First-principles data

At the r²SCAN+U level, TiGeMoO6 [P-31c, #163] (at a temperature of 600 K) shows a median free path (heat carriers) of 12 nm, a median speed (heat carriers) of 3.9 km/s and a median lifetime (heat carriers) of 2.8 ps. According to r²SCAN, Ba3Ru2O9 [R-3c, #167] (at a temperature of 600 K) has a median free path (heat carriers) of 9.3 nm, a median speed (heat carriers) of 2.2 km/s and a median lifetime (heat carriers) of 3.6 ps.